DFT results

amorphous As₄₄Ge₂₂Se₃₄ | r2SCAN+rVV10 (remark: a learned potential made the glass; this method failed its lab check; its conductivities tend to be low) | κ_AF at room temperature 0.167 W m-1 K-1 | thermal diffusivity (300 K) 0.117 mm²/s
L12 YAl₃ | mBEEF | calculated energy band gap 0.00 eV
La₄Sb₂PS (P2/m) | r2SCAN+rVV10 | g(E_F) 0.30 per eV per atom
Ta₄RhSn (I422) | DFT (PBEsol) | unit-cell parameter a 6.407 Å | cell length c 5.224 Å | mass per unit volume 14.64 g/cm3 | ⟨d_NN⟩ 2.701 Å
amorphous Ta86Nb14 oxide | r2SCAN+rVV10 (remark: a learned potential made the glass) | harmonic vibrational heat capacity per unit mass at 100 K 0.134 kJ/(kg K) | harmonic vibrational heat capacity per unit mass at 150 K 0.197 kJ/(kg K) | harmonic vibrational heat capacity per unit mass at 200 K 0.245 kJ/(kg K) | harmonic vibrational heat capacity per unit mass at 250 K 0.282 kJ/(kg K) | harmonic vibrational heat capacity per unit mass at room temperature 0.309 kJ/(kg K) | harmonic vibrational heat capacity per unit mass at 400 K 0.346 kJ/(kg K)
GaNbO₃ (P1̄) | DFT (r2SCAN) | volume 13.7 Å3/atom
NaAg₃Cl₄ (I4̄2m) | hybrid DFT (HSE06) | calculated energy band gap 2.79 eV
Zn₄Te₂SSe (Cm) | hybrid DFT (HSE06) | CBM effective mass 0.17 mₑ
zinc-blende InP (F4̄3m), C_P–C_P complex | DFT (r2SCAN) (remark: the host may rearrange around C_P–C_P(0)) | metastable transition level ε(0/+) measured from the VBM 0.43 eV
BaGa₂Br₈ (P2/c) | r2SCAN+rVV10 | occupied Br 4p band center relative to the valence band maximum -1.30 eV
ordered W₀.₅Mo₀.₅Se₂ (P6̄m2), point defect V_W | r2SCAN+rVV10 with HSE06 band edges | acceptor ionization energy (-/0) 0.58 eV | transition level ε(-/0) measured down from the CBM 0.84 eV | transition level ε(2-/-) measured from the VBM 1.02 eV | transition level ε(2-/-) measured down from the CBM 0.40 eV
RaLaZnRuO6 (Cm) | r2SCAN shifted to the HSE06 gap | principal index of refraction at λ = 589 nm with vibration direction 37° from c 2.54 | refractive index at 589 nm in a direction 29° from the a axis 2.55 | principal refractive index at 589 nm (35° from b) 2.59
Rb2PtSe2 (Immm) | DFT (r2SCAN) | lowest zone-center optical phonon frequency (negative if imaginary) 54.05 cm-1 | mean high-frequency relative permittivity 5.365 | mean long-wavelength refractive index 2.316
Y₂PtAu (Amm2) | DFT (r2SCAN) | ⟨V_Bader⟩(Y) 15.6 Å³ | ⟨V_Bader⟩(Pt) 30.9 Å³ | ⟨V_Bader⟩(Au) 29.8 Å³
P6/mmm TaB2(10-12) on I-42m Cu2CdGeTe4(001) | r2SCAN+rVV10 with HSE06 band edges (remark: this method failed a lab check: a barrier's change between two metals on one substrate) | Schottky barrier to the conduction band 0.42 eV | Schottky barrier to the valence band 0.11 eV
Rb₂CeCrO₄ (P3̄m1) | hybrid DFT (HSE06) | calculated energy band gap 0.65 eV